When In3Al2P2Sb3 in #160 (biaxially strained by +3% in the (0001) plane, cell otherwise fixed) is calculated with SevenNet-0 (machine-learned potential), the lowest zone-center optical phonon frequency (negative if imaginary) is 28.01 cm⁻¹. When KNaAsH in #156 is calculated with HSE06, the lowest zone-center optical phonon frequency (negative if imaginary) is 59.30 cm⁻¹.